Within r2SCAN+rVV10, cubic barium zirconate (100) on top of tetragonal zinc tin arsenide (100), fit 2 is found to have a work of separation per unit area of 1.13 J/m^2, a closest atomic contact across the interface of 1.99 Å and an interface dipole of -0.865 eV.